Calculated properties

[r²SCAN+U and HSE06] LiV₂O₅ (Pmn2₁): highest polar longitudinal frequency = 1079 cm-1